| formula | space group | method | unit-cell volume (hexagonal axes, Z = 3) [Å³] |
|---|---|---|---|
| Cu2FeRh3O7 | R3m, no. 160 | HSE | 443.4 |